{"formula": "Pd12Pt3In", "sg": "P4/mmm", "xc": "r2SCAN", "energy above hull [meV/atom]": 12, "cohesive energy [eV/atom]": 4.43, "states at Fermi level [per eV per atom]": 1.37, "unenhanced Sommerfeld coefficient [mJ/(mol K²)]": 51.5, "density [g/cm³]": 13.48, "formation energy with spin-orbit coupling [eV/atom]": -0.142}
{"formula": "La2Ni3PdSn4", "sg": "P-4m2", "xc": "r2SCAN", "energy above hull [meV/atom]": 12, "cohesive energy [eV/atom]": 4.54, "states at Fermi level [per eV per atom]": 0.60, "unenhanced Sommerfeld coefficient [mJ/(mol K²)]": 14.1, "density [g/cm³]": 8.23, "formation energy with spin-orbit coupling [eV/atom]": -0.644}
{"formula": "BaAu6Si2", "sg": "P4/mmm", "xc": "r2SCAN", "energy above hull [meV/atom]": 99, "cohesive energy [eV/atom]": 3.84, "states at Fermi level [per eV per atom]": 0.25, "unenhanced Sommerfeld coefficient [mJ/(mol K²)]": 5.31, "density [g/cm³]": 10.92, "formation energy with spin-orbit coupling [eV/atom]": -0.293}
{"formula": "CaZr4Pd5", "sg": "P4/mmm", "xc": "r2SCAN", "energy above hull [meV/atom]": 61, "cohesive energy [eV/atom]": 5.16, "states at Fermi level [per eV per atom]": 0.77, "unenhanced Sommerfeld coefficient [mJ/(mol K²)]": 18.0, "density [g/cm³]": 7.98}
{"formula": "Ca3Pt2Si4", "sg": "C2/m", "xc": "r2SCAN", "energy above hull [meV/atom]": 85, "cohesive energy [eV/atom]": 4.87, "states at Fermi level [per eV per atom]": 0.38, "unenhanced Sommerfeld coefficient [mJ/(mol K²)]": 8.10, "density [g/cm³]": 5.68, "formation energy with spin-orbit coupling [eV/atom]": -0.832}
{"formula": "GdRhPO", "sg": "P4/nmm", "xc": "r2SCAN", "energy above hull [meV/atom]": 0.0, "cohesive energy [eV/atom]": 6.13, "states at Fermi level [per eV per atom]": 0.38, "unenhanced Sommerfeld coefficient [mJ/(mol K²)]": 3.56, "density [g/cm³]": 8.00}
{"formula": "Sm2Ru3Ge5", "sg": "Ibam", "xc": "r2SCAN", "energy above hull [meV/atom]": 0.0, "states at Fermi level [per eV per atom]": 0.15, "unenhanced Sommerfeld coefficient [mJ/(mol K²)]": 3.5, "density [g/cm³]": 8.99}
{"formula": "La5AlSi2", "sg": "I4/mcm", "xc": "r2SCAN", "energy above hull [meV/atom]": 8, "cohesive energy [eV/atom]": 4.64, "states at Fermi level [per eV per atom]": 0.70, "unenhanced Sommerfeld coefficient [mJ/(mol K²)]": 13.20, "density [g/cm³]": 5.48}